Computed values

## Ag2PbGeCl6 [R3]
r2SCAN results
unit cell volume (hexagonal axes, 30 atoms): 832.9 Å³
volume per atom: 27.76 Å³

## Y₂CS [R3̄m, #166]
rev-vdW-DF2 results
unit-cell volume (hexagonal axes, Z = 3): 224.0 Å³
volume per atom: 18.67 Å³

## beta-Zr [Im-3m]
PBEsol results
unit-cell volume: 43.42 Å³
number of atoms in the cell: 2

## MgCa₅S₆ [C2/m, #12]
r2SCAN+D3(BJ)-ATM results
unit cell volume: 524.9 Å³
number of atoms in the cell: 24

## W₂ErLiO₈ [P2/c, #13]
r2SCAN results
volume of the unit cell (24 atoms): 287.0 Å³
volume per atom: 11.96 Å³

## In₇Ir₂La [I4/mmm, #139]
r2SCAN results
unit cell volume (Z = 2): 470.2 Å³
volume per atom: 23.51 Å³

## YAu4Ag2 [I4/mmm]
r2SCAN results
unit-cell volume: 271.2 Å³
number of formula units Z: 2
volume per atom: 19.37 Å³

## In₇Co₁₁Mg₂ [P2/m, #10]
PBE results
volume of the unit cell: 315.0 Å³
number of formula units Z: 1

## chalcopyrite CdSnP2 [I-42d]
LDA results
unit-cell volume: 395.0 Å³
number of atoms in the cell: 16

## NbLuSi [P4/nmm, #129]
r2SCAN results
cell volume: 118.1 Å³
number of atoms in the cell: 6
volume per atom: 19.69 Å³

## Hg₂Sr₃ [P4/mbm, #127]
PBEsol results
volume of the unit cell (Z = 2): 348.9 Å³
volume per atom: 34.89 Å³

## SnHfS₄ [Imma, #74]
PBEsol results
volume of the conventional unit cell: 547.7 Å³
number of atoms in the cell: 24

## Sn₃MgPb₂Se₆ [C2/m, #12]
r2SCAN results
volume of the conventional unit cell (Z = 2): 658.7 Å³
volume per atom: 27.45 Å³

## ScCr2Ga [Fm-3m]
HSE06+D3 results
volume of the conventional unit cell: 252.0 Å³
number of atoms in the cell: 16

## PtRu₂N₁₀H₃₀Cl₁₀ [C2/m, #12]
r2SCAN+rVV10 results
volume of the unit cell (106 atoms): 1145 Å³
volume per atom: 10.80 Å³

## ZrGa₂Se₄ [P3m1, #156]
HSEsol results
volume of the unit cell (Z = 1): 178.7 Å³
volume per atom: 25.53 Å³

## Sn₁₅ThSrBa₁₅O₄₈ [P1, #1]
B3LYP results
unit-cell volume: 1179 Å³
number of atoms in the cell: 80
volume per atom: 14.74 Å³

## Sn₂AlBa₂F₁₁ [P3₂, #145]
r2SCAN results
unit cell volume (48 atoms): 811.2 Å³

## Ni₄Ti₃ [I4/mmm, #139]
EAM (force field) results
remark: doubtful: it relaxed to a cell whose proportions differ from the given one's by over 8%
unit-cell volume: 192.7 Å³
number of formula units Z: 2

## La4Pd3Li [Pmm2]
PET-OMAD-S (machine-learned potential) results
unit cell volume: 201.4 Å³
number of atoms in the cell: 8
volume per atom: 25.17 Å³

## TlPd₇ [Fm3̄m, #225]
GFN1-xTB (tight binding) results
unit cell volume (32 atoms): 529.5 Å³

## GeSi9 [I-4m2]
GFN1-xTB (tight binding) results
cell volume (20 atoms): 443.8 Å³

## BeZnSe2 [P3m1]
PBE results
cell volume: 81.60 Å³
number of formula units Z: 1

## Mg2Pd2Pt4B [I4/mmm]
r2SCAN results
conventional cell volume (18 atoms): 263.4 Å³

## Al₆NbTi [C2/m, #12]
SevenNet-l3i5 (machine-learned potential) results
unit cell volume: 256.2 Å³
number of atoms in the cell: 16

## Rb₈I₃BrCl₄ [R3̄m, #166]
r2SCAN+rVV10 results
conventional cell volume (hexagonal axes): 1942 Å³
number of formula units Z: 3

## NiCoMnAs [P4/nmm, #129]
r2SCAN results
volume of the unit cell: 97.44 Å³
number of formula units Z: 2

## Al₅InAs₄Sb₂ [P3m1, #156]
r2SCAN results
volume of the unit cell: 309.9 Å³
number of atoms in the cell: 12
volume per atom: 25.82 Å³

## LiCu5Mg3Zn4Al4Se16 [P1]
r2SCAN results
volume of the conventional unit cell (Z = 1): 733.6 Å³

## SnRuCo₂ [Fm3̄m, #225]
PET-OMat-S (machine-learned potential) results
conventional cell volume: 224.0 Å³
number of formula units Z: 4

## NbYF₆ [Fm3̄m, #225]
r2SCAN results
unit cell volume (Z = 4): 617.3 Å³

## Rb2USe4 [I4/mmm]
r2SCAN+rVV10 results
cell volume V (Z = 2): 491.7 Å³